Crystal & Space group & System & Functional & Remark & Result \\
\hline
β-silicon nitride & No. 176 & P at the Si position next to Ti at the Si position & HSE & shallow levels aren't counted & upper limit of the stable charge-state range 1 e \\
MgO & Fm-3m & Na on Mg's site next to a vacancy of Mg & HSE & shallow levels aren't counted & upper limit of the stable charge-state range 1 e; minimum stable defect charge q -3 e \\
hafnon (hafnium silicate) & - & La at the Hf position next to Y at the Hf position & HSE & a lower state of La_Hf–Y_Hf(+1) may be missing; shallow levels aren't counted & upper limit of the stable charge-state range 1 e \\
rutile SnO2 & P42/mnm & Ga on Sn's site next to Ga on Sn's site & HSE & the host may rearrange around Ga_Sn–Ga_Sn(+1); shallow levels aren't counted & upper limit of the stable charge-state range 1 e \\